Calculated properties

V10Cd3C5 in P-3m1 was studied in DFT-r2SCAN, where its cell volume V equals 222.7 Å³ and its number of formula units Z equals 1.

tetragonal AgAlGeSe4 in #82 was studied in DFT-r2SCAN, where its cell volume V (Z = 2) equals 356.4 Å³.

beta-Ti3Au in #223 was studied in DFT-HSE06, where its cell volume V equals 130.7 Å³ and its number of formula units Z equals 2.

Within DFT-r2SCAN, orthorhombic BeCO3 in #40 is found to have a cell volume V of 206.8 Å³, a number of atoms in the cell of 20 and a volume per atom of 10.34 Å³.

Within DFT (LDA), tetragonal VSi2 in #139 is found to have a cell volume V of 73.96 Å³, a number of formula units Z of 2 and a volume per atom of 12.33 Å³.

Within PET-OMAD-S+D3(BJ) (machine-learned potential), monoclinic Ga3TeSeS in #8 is found to have a cell volume V (Z = 4) of 572.6 Å³.

tetragonal Ba2PtAu3Sn4 in #115 was studied in DFT-r2SCAN, where its cell volume V (10 atoms) equals 258.7 Å³.

Within PBEsol+SOC, tetragonal CaCuTeF in #129 is found to have a cell volume V of 145.9 Å³ and a number of formula units Z of 2.

Within DFT-r2SCAN, fluorite-type CoSi2 is found to have a cell volume V of 150.0 Å³ and a number of atoms in the cell of 12.

orthorhombic Y3Cu4 in #71 was studied in DFT-r2SCAN, where its cell volume V (14 atoms) equals 283.6 Å³ and its volume per atom equals 20.26 Å³.

Within r2SCAN+SOC, monoclinic Ta2VN3 in #8 is found to have a cell volume V (Z = 2) of 121.0 Å³.

hexagonal Ba5Ca in #189 was studied in DFT-HSE06, where its cell volume V equals 380.1 Å³ and its number of formula units Z equals 1.

ZnP2 in I4122 was studied in r2SCAN+rVV10, where its cell volume V equals 220.1 Å³ and its number of atoms in the cell equals 12.

Within r2SCAN+D3(BJ)-ATM, Zr5Al2Si3 in R-3m is found to have a cell volume V (hexagonal axes) of 620.5 Å³ and a number of formula units Z of 3.

Within rVV10, C16H28CuN2O2 in C2/c is found to have a cell volume V of 1683 Å³ and a number of formula units Z of 4.

black dioptase (CuSiO3) was studied in DFT-r2SCAN, where its cell volume V (hexagonal axes, Z = 18) equals 1400 Å³.

tetragonal Th3Si2 in #127 was studied in HSE06+D3, where its cell volume V equals 243.8 Å³ and its number of formula units Z equals 2.

Within optB88-vdW, hexagonal Cu3Zn in #187 is found to have a cell volume V of 48.82 Å³, a number of atoms in the cell of 4 and a volume per atom of 12.20 Å³.

Within DFT-r2SCAN, tetragonal Mn2Rh2BiSb in #115 is found to have a cell volume V of 117.9 Å³ and a number of atoms in the cell of 6.

Within DFT-r2SCAN, Ti3Nb2Mn5 in Cmcm is found to have a cell volume V of 1195 Å³ and a number of atoms in the cell of 80.

Within DFT-PBEsol, tetragonal TaCoNi in #107 is found to have a cell volume V (6 atoms) of 75.94 Å³.

trigonal ordered ReS0.5Se1.5 in #156 was studied in DFT (LDA), where its cell volume V equals 108.8 Å³, its number of atoms in the cell equals 6 and its volume per atom equals 18.13 Å³.

Within DFT-PBE, monoclinic Lu4O4SeS in #15 is found to have a cell volume V (Z = 4) of 644.8 Å³.

monoclinic Zr7Ni4As8 in #6 was studied in r2SCAN-L, where its cell volume V (19 atoms) equals 348.3 Å³ and its volume per atom equals 18.33 Å³.

Within rev-vdW-DF2, TlGaSeTe in R3m is found to have a cell volume V (hexagonal axes) of 367.5 Å³, a number of formula units Z of 3 and a volume per atom of 30.63 Å³.

tetragonal SrGa2 in #141 was studied in DFT-r2SCAN, where its cell volume V (12 atoms) equals 301.4 Å³ and its volume per atom equals 25.12 Å³.

portlandite Ca(OH)2 was studied in PBE0, where its cell volume V (Z = 1) equals 55.80 Å³ and its volume per atom equals 11.16 Å³.

Within DFT-r2SCAN, tetragonal CuAg2Zn in #99 is found to have a cell volume V (4 atoms) of 59.60 Å³.

Within DFT-r2SCAN, La6Mg23P in Fm-3m is found to have a cell volume V (Z = 4) of 3116 Å³.

Within SOGGA, monoclinic Ba2CN2BrI in #8 is found to have a cell volume V (Z = 2) of 381.4 Å³.

trigonal ZnO in #156 was studied in r2SCAN+D3(BJ), where its cell volume V equals 140.3 Å³ and its number of atoms in the cell equals 12.

monoclinic ErZnF5 in #11 was studied in DFT-r2SCAN, where its cell volume V (14 atoms) equals 179.2 Å³.